First-principles data

- monoclinic Ba2LaBiO6 (space group C2/m, no. 12), O vacancy defect, crystallographic site 4i, (x, y, z) = (0.27, 0, 0.19): r²SCAN with HSE06 band edges (remark: further charges may be stable) zero phonon line (hole capture at charge 0) 2.13 eV, mean phonon energy (hole capture at charge 0) 45 meV
- ScOCl (space group Pmmn), Se on Cl's site: r²SCAN+rVV10 with HSE06 band edges (remark: further charges may be stable) zero phonon line (electron capture at charge 0) 3.00 eV, relaxation energy (electron capture at charge 0) 0.84 eV, mean phonon energy (electron capture at charge 0) 43 meV, lower bound on the Huang Rhys factor (electron capture at charge 0) 19.4, emission peak if radiative (electron capture at charge 0) 2.17 eV
- Mg3ZnO4 (space group P-43m), N on O's site: r²SCAN with HSE06 band edges zero phonon line (hole capture at charge -1) 2.87 eV, relaxation energy (hole capture at charge -1) 0.81 eV, mean phonon energy (hole capture at charge -1) 62 meV, lower bound on the Huang Rhys factor (hole capture at charge -1) 13.0, classical barrier to nonradiative capture (hole capture at charge -1) 1.31 eV, emission peak if radiative (hole capture at charge -1) 2.06 eV
- YAG (Y3Al5O12), Ti incorporated on the Y sublattice: HSE06 zero phonon line (electron capture at charge +1) 3.53 eV, mean phonon energy (electron capture at charge +1) 77 meV